Calculated properties

[DFT-r2SCAN] scandium gallium bismuth nitride (Sc4GaBiN) in No. 63: net spin moment (with spin-orbit coupling) = 0.79 μB per formula unit